Calculated properties

Compound & Symmetry & Method & Result \\
\hline
BiO2F & P4/mmm, no. 123 & DFT (r2SCAN) & unit-cell volume (Z = 1) 71.96 Å³ \\
CdSc2O4 & P-42m & DFT (r2SCAN) & volume of the unit cell 116.5 Å³; number of atoms in the cell 7; volume per atom 16.65 Å³ \\
Pd5AuSn3 & P6_3/mcm, no. 193 & DFT (r2SCAN) & unit cell volume (18 atoms) 308.9 Å³; volume per atom 17.16 Å³ \\
Sc3CoIn2 & P4/mmm, no. 123 & hybrid DFT (HSE06) & volume of the unit cell (Z = 1) 122.7 Å³ \\
Zn5SSe4 & I4/mmm, no. 139 & DFT-PBEsol & unit cell volume (20 atoms) 357.9 Å³; volume per atom 17.89 Å³ \\
Al3Ag & Pm-3m, no. 221 & DFT-PBE & cell volume V (Z = 1) 67.80 Å³ \\
DyPt2Si2 & P4/nmm, no. 129 & DFT-PBEsol & cell volume V 169.6 Å³; number of formula units Z 2 \\
Ni2MnTe6 & P-31m, no. 162 & r2SCAN+rVV10 & unit cell volume (9 atoms) 215.0 Å³ \\
BaSr4Nb4O15 & P3m1, no. 156 & DFT-PBEsol & unit cell volume 320.6 Å³; number of formula units Z 1 \\
Ba6Au3SbAs2 & Immm, no. 71 & DFT-PBEsol & conventional cell volume 745.1 Å³; number of atoms in the cell 24 \\
KGeBi & P6_3mc, no. 186 & DFT (r2SCAN) & volume of the unit cell 204.9 Å³; number of atoms in the cell 6 \\
Ba2SmCu3O6 & P4/mmm, no. 123 & DFT (r2SCAN) & conventional cell volume (12 atoms) 178.6 Å³ \\